{"compound": "Ba5Bi2O2", "space_group": "C2/m", "method": "r2SCAN+D3(BJ)-ATM", "unit-cell volume (18 atoms) [Å³]": 620.6}
{"compound": "Na2LaYS4", "space_group": "P2/m", "method": "SevenNet-0 (machine-learned potential)", "unit cell volume (Z = 1) [Å³]": 195.8, "volume per atom [Å³]": 24.48}
{"compound": "wurtzite CdTe", "method": "SevenNet-l3i5 (machine-learned potential)", "volume of the unit cell [Å³]": 145.6, "number of formula units Z": 2}
{"compound": "Ir2ZnAl", "space_group": "I4/mmm", "method": "r2SCAN+SOC", "cell volume (8 atoms) [Å³]": 107.5}
{"compound": "CaPt2BiSb", "space_group": "P2_1/m", "method": "PET-MAD-S 1.6 (machine-learned potential)", "cell volume V [Å³]": 237.7, "number of formula units Z": 2}
{"compound": "LaYO3", "space_group": "Ibca", "method": "r2SCAN", "cell volume V (80 atoms) [Å³]": 1330}
{"compound": "Zr2ICl5", "space_group": "Amm2", "method": "r2SCAN+rVV10", "volume of the unit cell [Å³]": 467.2, "number of formula units Z": 2}
{"compound": "Mg2RhAl3", "space_group": "P6_3/mmc", "method": "r2SCAN", "conventional cell volume [Å³]": 200.1, "number of formula units Z": 2, "volume per atom [Å³]": 16.68}
{"compound": "Bi2InSbTe6", "space_group": "Cm", "method": "PET-OMAD-S+D3(BJ) (machine-learned potential)", "volume of the unit cell [Å³]": 605.2, "number of atoms in the cell": 20, "volume per atom [Å³]": 30.26}
{"compound": "SrPb2P2", "space_group": "P6_3/mmc", "method": "r2SCAN+rVV10", "unit-cell volume (Z = 2) [Å³]": 313.6}
{"compound": "LaRu2Al2B", "space_group": "P4/mmm", "method": "r2SCAN", "volume of the conventional unit cell [Å³]": 100.7, "number of atoms in the cell": 6, "volume per atom [Å³]": 16.79}
{"compound": "RuCu", "space_group": "P4mm", "method": "BLYP", "unit-cell volume (6 atoms) [Å³]": 83.08}
{"compound": "Li3AgTe2", "space_group": "Ia-3", "method": "r2SCAN", "volume of the unit cell [Å³]": 2241, "number of formula units Z": 16}
{"compound": "BaMgIrO4", "space_group": "I4mm", "method": "MACE-MPA-0 (machine-learned potential)", "volume of the unit cell [Å³]": 194.0, "number of atoms in the cell": 14}
{"compound": "Cu2HgIn2Se4S", "space_group": "Cm", "method": "HSE06", "unit-cell volume (Z = 2) [Å³]": 499.7}
{"compound": "Sc3In2N5", "space_group": "C2/m", "method": "PBEsol", "unit cell volume [Å³]": 235.2, "number of formula units Z": 2}
{"compound": "InAl2NAs2", "space_group": "P3m1", "method": "SCAN0", "unit-cell volume (6 atoms) [Å³]": 117.6}
{"compound": "cubic Laves phase YAl2", "method": "r2SCAN", "conventional cell volume (24 atoms) [Å³]": 484.6}
{"compound": "Ca2Ag3In", "space_group": "Cm", "method": "PBEsol", "unit cell volume [Å³]": 278.2, "number of atoms in the cell": 12}
{"compound": "YTaNb2O6", "space_group": "Cmcm", "method": "r2SCAN", "volume of the unit cell [Å³]": 509.6, "number of formula units Z": 4, "volume per atom [Å³]": 12.74}
{"compound": "Ba2SrZr2TiO9", "space_group": "P-3m1", "method": "r2SCAN", "unit cell volume (Z = 1) [Å³]": 208.7, "volume per atom [Å³]": 13.91}
{"compound": "Y2Fe4Si3Ge", "space_group": "Amm2", "method": "r2SCAN", "unit cell volume [Å³]": 299.8, "number of formula units Z": 2}
{"compound": "ZrRu4Zn2Ge", "space_group": "P4/mmm", "method": "optB88-vdW", "unit cell volume (Z = 1) [Å³]": 118.5, "volume per atom [Å³]": 14.81}
{"compound": "ordered Hg0.2Zn0.8S0.6Se0.4", "space_group": "Imm2", "method": "r2SCAN", "unit-cell volume [Å³]": 439.5, "number of atoms in the cell": 20}
{"compound": "Mn3Co3Al2", "space_group": "P-4m2", "method": "PET-OMat-S (machine-learned potential)", "unit cell volume (Z = 1) [Å³]": 97.61}
{"compound": "Cu3NiAl6", "space_group": "Amm2", "method": "PBEsol", "unit cell volume (Z = 2) [Å³]": 269.5}
{"compound": "Hf5VSi4", "space_group": "P4/m", "method": "r2SCAN", "conventional cell volume [Å³]": 172.7, "number of atoms in the cell": 10}
{"compound": "LaZrAg2Sb2", "space_group": "P-3m1", "method": "HSE06", "unit cell volume [Å³]": 142.4, "number of atoms in the cell": 6}
{"compound": "defect chalcopyrite HgAl2Se4", "method": "r2SCAN", "unit cell volume (14 atoms) [Å³]": 365.3, "volume per atom [Å³]": 26.09}
{"compound": "Ca2Ir4ZnP3", "space_group": "P-4m2", "method": "r2SCAN", "unit cell volume (10 atoms) [Å³]": 162.6}
{"compound": "NiCoTe2", "space_group": "P-4m2", "method": "r2SCAN+rVV10", "volume of the conventional unit cell [Å³]": 85.72, "number of atoms in the cell": 4}
{"compound": "In12SeS3", "space_group": "R-3m", "method": "HSE06", "unit cell volume (hexagonal axes) [Å³]": 1245, "number of formula units Z": 3, "volume per atom [Å³]": 25.93}